Crystal & Symmetry & System & Functional & Remark & Result & lab value \\
\hline
barium magnesium tetrafluoride & Cmcm, no. 63 & - & r2SCAN+D3(BJ) & - & mean electronic relative permittivity 2.260; long-wavelength refractive index (mean over directions) 1.503 & BaMgF4 (Cmc21): refractive index 1.448 (single crystal, at 644.025 nm, least principal value, 295 K) \\
CaZnBiH & P3m1, no. 156 & - & DFT-r2SCAN & doubtful & mean electronic relative permittivity 12.74; long-wavelength refractive index (mean over directions) 3.569 & - \\
cubic rubidium tantalate & - & - & DFT (LDA) & - & mean electronic relative permittivity 5.746; long-wavelength refractive index (mean over directions) 2.397; birefringence (extraordinary less ordinary index) 0.000 & - \\
AlRhF₆ & R3̄, no. 148 & - & DFT-r2SCAN & - & mean electronic relative permittivity 2.688; long-wavelength refractive index (mean over directions) 1.639; birefringence (extraordinary less ordinary index) 0.035 & - \\
Na₂HOBr & P2₁/m, no. 11 & - & r2SCAN+D3(BJ) & - & mean electronic relative permittivity 2.589; long-wavelength refractive index (mean over directions) 1.609 & - \\
RhSc₂AlS₆ & R3̄, no. 148 & - & DFT-PBEsol & doubtful & mean electronic relative permittivity 13.29; long-wavelength refractive index (mean over directions) 3.646 & - \\
ordered Mg₀.₅Cd₀.₂₅Hg₀.₂₅Se & Pm, no. 6 & (100) plane strained biaxially by +1% & DFT-r2SCAN & doubtful & mean electronic relative permittivity 5.579; long-wavelength refractive index (mean over directions) 2.362 & - \\
ordered Sr₀.₂₅Ca₀.₇₅S & Cmmm, no. 65 & - & DFT-r2SCAN & - & mean electronic relative permittivity 4.512; long-wavelength refractive index (mean over directions) 2.124 & - \\
ordered GeAl₁.₅Ga₀.₅O₄ & P1, no. 1 & - & DFT-PBEsol & - & mean electronic relative permittivity 3.479; long-wavelength refractive index (mean over directions) 1.865 & - \\
GePbN₂O & Cm, no. 8 & - & DFT-PBEsol & doubtful & mean electronic relative permittivity 6.657; long-wavelength refractive index (mean over directions) 2.580 & - \\
trilithium niobate & I4/mmm, no. 139 & at 6 gigapascals & DFT (LDA) & doubtful & mean electronic relative permittivity 4.980; long-wavelength refractive index (mean over directions) 2.232 & - \\
ilmenite-type zinc tin trioxide & R3̄, no. 148 & ε_biax = +3% in the (0001) plane, all other strains zero & DFT-PBEsol & doubtful & mean electronic relative permittivity 5.187; long-wavelength refractive index (mean over directions) 2.278 & - \\
CaGa₂SiPN₃ & Cm, no. 8 & - & DFT-r2SCAN & - & mean electronic relative permittivity 6.670; long-wavelength refractive index (mean over directions) 2.583 & - \\
CsVOBrCl₃ & P1, no. 1 & - & DFT-PBEsol & doubtful & mean electronic relative permittivity 3.727; long-wavelength refractive index (mean over directions) 1.931 & - \\
ordered AlAs₀.₅Sb₀.₅ & I4̄2d, no. 122 & - & DFT-PBEsol & doubtful & mean electronic relative permittivity 11.00; mean lattice thermal conductivity at 300 K 29.68 W/(m K); lattice thermal conductivity across the c axis at 300 K 30.11 W/(m K); lattice thermal conductivity along the c axis at 300 K 28.81 W/(m K); mean lattice thermal conductivity at 300 K with a single isotope of each element 30.11 W/(m K); long-wavelength refractive index (mean over directions) 3.317 & - \\
RbPbTlBr₆ & P312, no. 149 & (112̄0) plane strained biaxially by +1.5% & DFT-PBEsol & - & mean electronic relative permittivity 3.664; long-wavelength refractive index (mean over directions) 1.914 & - \\
BeAlSiP₃ & Cc, no. 9 & - & DFT-r2SCAN & - & mean electronic relative permittivity 8.371; long-wavelength refractive index (mean over directions) 2.893 & - \\